DFT results

* VPtS₃Se [No. 156]: DFT-LDA unit cell volume (Z = 1) 104.6 Å³, volume per atom 17.43 Å³
* Ca₄SbTe₂Cl [No. 139]: PET-MAD-S 1.6 (machine-learned potential) unit cell volume (16 atoms) 501.7 Å³, volume per atom 31.35 Å³
* Rb2O [P63/mmc]: SevenNet-l3i5 (machine-learned potential) conventional cell volume (Z = 2) 234.5 Å³
* KRbLi2ZrTe4 [P2]: DFT (PBEsol) unit cell volume 304.9 Å³, number of formula units Z 1
* intermetallic MgFePd₆ [No. 63]: r2SCAN meta-GGA unit cell volume 473.6 Å³, number of formula units Z 4
* RbCO2N4 [C2/c]: r2SCAN meta-GGA unit cell volume 910.1 Å³, number of atoms in the cell 64
* SrCaO₂ (strontium calcium oxide) [No. 123]: DFT (PBEsol) unit-cell volume (4 atoms) 61.14 Å³
* PdCr₂Te₄ (palladium chromium telluride) [No. 12]: r2SCAN meta-GGA (remark: not the ground state) unit cell volume (14 atoms) 340.0 Å³, volume per atom 24.29 Å³
* Ni2CuSn [Fm-3m]: HSEsol unit-cell volume (Z = 4) 201.2 Å³
* Sc₂Co₂MnRuGe₄ [No. 21]: r2SCAN meta-GGA (remark: not the ground state) unit-cell volume (20 atoms) 313.2 Å³, volume per atom 15.66 Å³
* Zr₄Se₃S [No. 107]: r2SCAN meta-GGA unit cell volume (16 atoms) 323.3 Å³
* SrPd₂P₄ (strontium palladium phosphide) [No. 139]: r²SCAN-L unit cell volume 275.5 Å³, number of formula units Z 2, volume per atom 19.68 Å³